Nb2Pb15S3 (space group P-6m2) | r2SCAN+rVV10 | E_f: -0.32 eV/atom
HfZr2B6 (space group R-3m) | PBE | E_f: -1.01 eV/atom
RhTe6I3 (space group R-3c) | r2SCAN+rVV10 | E_f: -0.24 eV/atom
TlPS3 (space group Immm) | PBE | E_f: -0.34 eV/atom
La2Co (space group Pnnm) | PBE | E_f: -0.09 eV/atom
Li2MnF6 (lithium hexafluoromanganate(IV)) (space group R32) | r2SCAN | E_f: -2.82 eV/atom
Ti3O (space group P6322) | r2SCAN | E_f: -1.51 eV/atom
BaPbF6 (barium hexafluoroplumbate) (space group C2/m) | r2SCAN+rVV10 | E_f: -2.98 eV/atom
Ni5InP (space group P4/mmm) | r2SCAN | E_f: -0.33 eV/atom
Th2AsS (space group P4/mmm) | r2SCAN | E_f: -1.80 eV/atom
Ca3Au5P4 (space group R-3m) | r2SCAN+rVV10 | E_f: -0.75 eV/atom
YPtP (space group F-43m) | PET-OMAD-S (machine-learned potential) | E_f: -1.08 eV/atom
(C3H7N)(C2N2S4) (space group P1) | r2SCAN+D4 | E_f: 0.14 eV/atom
Y4NiCu3Si4 (space group P-6m2) | r2SCAN | E_f: -0.76 eV/atom
CaPr2Cu4P4 (space group P-3m1) | r2SCAN | E_f: -0.96 eV/atom
LaOS (space group Cmce) | r2SCAN | E_f: -2.90 eV/atom
α-bismuth tetratitanate | r2SCAN | E_f: -2.75 eV/atom
Rb2Pd3S4 (space group Fmmm) | HSEsol | E_f: -0.91 eV/atom
Li2PdPt (space group P-6m2) | optB86b-vdW | E_f: -0.50 eV/atom
Ca2LuRuO6 (space group P1) | r2SCAN | E_f: -2.72 eV/atom
CaMgNH (space group P3m1) | r2SCAN | E_f: -0.84 eV/atom
TaOs6Ir3 (space group P21/m) | r2SCAN | E_f: -0.25 eV/atom
CsGaF3 (space group P-3m1) | r2SCAN | E_f: -2.78 eV/atom
Cd2PCl2 (space group C2/m), spin-unpolarized | r2SCAN | E_f: -0.89 eV/atom
ScAlN2 (space group Pmmn) | r2SCAN+rVV10 (remark: doubtful: it includes the strain energy of another functional's geometry) | E_f: -1.82 eV/atom
MoCu (space group P4/nmm) | LAK (remark: doubtful: it includes the strain energy of another functional's geometry) | E_f: 0.29 eV/atom
KLiCoH5 (space group Amm2) | r2SCAN | E_f: -0.25 eV/atom
Ho5Pd2Bi (space group I4/mcm) | r2SCAN | E_f: -0.78 eV/atom
Mo3Ag (space group Pm-3m) | PBE | E_f: 0.41 eV/atom
Cs2AgMnCl5 (space group Pmn21) | r2SCAN | E_f: -1.70 eV/atom
BaCu2P2 (space group I4/mmm) | r2SCAN | E_f: -0.58 eV/atom
NaMgGe (space group P4/nmm) | PET-OMat-S (machine-learned potential) | E_f: -0.14 eV/atom